orthorhombic Ti$_{3}$HfO$_{8}$ [Cmmm], in the unit cell of HfZr$_{3}$O$_{8}$ / optB86b-vdW / computed E$_{g}$ 1.03 eV
trigonal Ga$_{2}$In$_{4}$PAs$_{5}$ [P3m1] / DFT (LDA) / computed E$_{g}$ 0.00 eV